{"formula": "orthorhombic WNb2Ta3", "sg": "Cmmm", "xc": "r²SCAN", "conventional cell volume (Z = 2) [Å³]": 211.3, "volume per atom [Å³]": 17.60}
{"formula": "tetragonal ZrVCN", "sg": "P4mm", "xc": "OFR2", "unit cell volume (Z = 2) [Å³]": 86.29, "volume per atom [Å³]": 10.79}
{"formula": "rhombohedral V2NbC2", "sg": "R-3m", "xc": "r2SCAN+SOC", "cell volume V (hexagonal axes) [Å³]": 166.9, "number of atoms in the cell": 15}
{"formula": "tetragonal FeAsO4", "sg": "I-4", "xc": "PBE", "cell volume (12 atoms) [Å³]": 227.0, "volume per atom [Å³]": 18.92}
{"formula": "Sc3AlB2N6", "sg": "Cm", "xc": "r²SCAN", "unit cell volume [Å³]": 256.6, "number of atoms in the cell": 24}
{"formula": "monoclinic V3Si2Ge4", "sg": "C2", "xc": "PBEsol", "cell volume V (Z = 2) [Å³]": 245.0}
{"formula": "orthorhombic SnCu2Ag", "sg": "Ama2", "xc": "PBEsol", "conventional cell volume (Z = 4) [Å³]": 246.7}
{"formula": "orthorhombic AgSbS", "sg": "Pmn21", "xc": "PBEsol", "cell volume [Å³]": 134.7, "number of atoms in the cell": 6}
{"formula": "orthorhombic Ta3B4", "sg": "Immm", "xc": "HSE12", "cell volume V (Z = 2) [Å³]": 143.3}
{"formula": "tetragonal Al2RhRu", "sg": "P4/mmm", "xc": "PBEsol", "cell volume (4 atoms) [Å³]": 52.48, "volume per atom [Å³]": 13.12}
{"formula": "trigonal Sn3S5Se", "sg": "P3m1", "xc": "PBE+D3(BJ)", "cell volume [Å³]": 207.1, "number of atoms in the cell": 9}
{"formula": "IrPd", "sg": "Pmmn", "xc": "r²SCAN", "cell volume V [Å³]": 58.00, "number of atoms in the cell": 4}